We ran HSE06+SOC on NZP-type O24P6SrTi4 and found that its me* (lightest direction) is 14 m₀, its largest principal electron effective mass is 35 m₀, its electron effective mass for density of states calculations is 24 m₀, its 300 K effective density of conduction-band states NC is 2.9e+21 per cm³, its valence-band hole effective mass is 14 m₀ and its minimum hole effective mass over all directions is 9.7 m₀. When monoclinic Ba2N2Se (C2/c) is calculated with r2SCAN+rVV10, the elastic constant C44 is 20.8 GPa, the elastic constant C55 is 29.6 GPa, the elastic constant C66 is 46.7 GPa, the elastic constant C15 is -4.3 GPa, the elastic constant C25 is -10.9 GPa and the elastic constant C35 is 13.7 GPa. When cubic CuIrRhSi (F-43m) is calculated with DFT-r2SCAN, the mean atomic volume is 13 A^3/atom. When monoclinic Ca2In3Pt2Sn (Cm) is calculated with DFT-r2SCAN, the Vzz(Sn) is 11.8 ×10²¹ V/m² and the EFG asymmetry parameter η at the Sn site is 0.28.